{"formula": "LiSrN", "sg": "P42/mmc", "xc": "DFT (LDA)", "cell volume (Z = 2) [Å³]": 103.0}
{"formula": "C₆H₈N₂", "sg": "P2₁/c", "xc": "r2SCAN+rVV10", "cell volume [Å³]": 270.1, "number of atoms in the cell": 32}
{"formula": "CdPb2Sn3Te5Se", "sg": "P1", "xc": "PET-MAD-S 1.6 (machine-learned potential)", "cell volume [Å³]": 388.1, "number of atoms in the cell": 12}
{"formula": "spinel ZnFe2O4", "sg": "Fd-3m", "xc": "r2SCAN+D4", "cell volume (Z = 8) [Å³]": 607.0}